We ran DFT-r2SCAN on NaCa2ZrF8 in #123 and found that its max. atomic moment is 0.49 μB, its magnetic polarization J is 0.00 T and its FM stabilisation energy against the most favourable competing order is -2.4 meV per magnetic atom.
When brannerite-type cadmium metavanadate in #12 (gap: HSE06, wavelength: 589, thickness: 500) is calculated with an independent-particle absorption spectrum (r2SCAN, shifted to HSE06's gap), the calculated offset of the absorption edge above Eg is 0.08 eV, the n(589 nm) is 2.42 and the optical anisotropy Δn (589 nm) is 0.271.